Calculated properties

Formula	Space group	Case	Method	Remark	Result
AgCuAl2O4	P-6m2	Er on Ag's site	r2SCAN with HSE06 band edges	further charges may be stable	emission width at 300 K (electron capture at charge +2) 0.38 eV
β-Si3N4	P63/m	Ce_Si	r2SCAN with HSE06 band edges	further charges may be stable	emission width at 300 K (hole capture at charge -1) 0.59 eV
rhombohedral LaOF	-	substitutional vanadium impurity at the La site	r2SCAN with HSE06 band edges	-	emission width at 300 K (electron capture at charge +2) 0.81 eV
SnGe3O8	Immm	Al on Sn's site	DD-RSH-CAM	further charges may be stable	emission width at 300 K (electron capture at charge 0) 0.81 eV
KLaS2	R-3m	K_La	r2SCAN+rVV10 with HSE06 band edges	-	emission width at 300 K (electron capture at charge -1) 0.43 eV
kieserite (MgSO4·H2O)	-	N_O, site (0.2, 0.48, 0.85), multiplicity 8, Wyckoff letter f	r2SCAN with HSE06 band edges	further charges may be stable	emission width at 300 K (electron capture at charge 0) 1.18 eV
CuAu-ordered In0.5Ga0.5P	P-4m2	V_P	HSE	-	emission width at 300 K (hole capture at charge 0) 0.37 eV
orthorhombic Al2Mo3O12	-	Nb_Mo, on the 8d position, fractional coordinates 0.15, 0.1, 0.38	r2SCAN with HSE06 band edges	-	emission width at 300 K (electron capture at charge 0) 0.66 eV
LaAsO4	I41/a	As_i	r2SCAN with HSE06 band edges	-	emission width at 300 K (electron capture at charge +4) 0.75 eV
Ca3Al2P4	C2/c	Al_i	r2SCAN with HSE06 band edges	-	emission width at 300 K (hole capture at charge +2) 0.29 eV
α-V2O5	Pmmn	interstitial V	HSE	further charges may be stable	emission width at 300 K (hole capture at charge +2) 0.67 eV
ZrO2	Pca21	La_Zr	r2SCAN with HSE06 band edges	-	emission width at 300 K (electron capture at charge 0) 0.73 eV
fluorite CaF2	-	F_i	r2SCAN with HSE06 band edges	-	emission width at 300 K (electron capture at charge 0) 0.88 eV
In6WO12	R-3	interstitial In	DD-RSH-CAM	further charges may be stable	emission width at 300 K (hole capture at charge +2) 0.71 eV
Rb2K2OI2	I4/mmm	I vacancy	r2SCAN+rVV10 with HSE06 band edges	-	emission width at 300 K (electron capture at charge +1) 0.39 eV
O1-NiO2	P-3m1	V_Ni	r2SCAN+rVV10 with HSE06 band edges	further charges may be stable	emission width at 300 K (hole capture at charge 0) 0.25 eV
MgGeTeO6	P-31c	Te_Ge	r2SCAN with HSE06 band edges	further charges may be stable	emission width at 300 K (hole capture at charge +1) 0.79 eV
CsGaSe3	P21/c	V_Cs	r2SCAN+rVV10 with HSE06 band edges	further charges may be stable	emission width at 300 K (electron capture at charge 0) 0.43 eV
stannite Cu2ZnSiS4	I-42m	P_Si	r2SCAN with HSE06 band edges	-	emission width at 300 K (hole capture at charge 0) 0.39 eV
1T-HfS2	P-3m1	P on S's site	HSE	-	emission width at 300 K (electron capture at charge 0) 0.39 eV
GaPSeS3	P1	N_Se	r2SCAN with HSE06 band edges	further charges may be stable	emission width at 300 K (electron capture at charge 0) 0.49 eV
ordered GeSe0.75S0.25	P-1	F_S	r2SCAN+rVV10 with HSE06 band edges	-	emission width at 300 K (electron capture at charge 0) 0.32 eV
fluorite-type BaF2	-	Sr_Ba	r2SCAN with HSE06 band edges	-	emission width at 300 K (electron capture at charge +1) 1.01 eV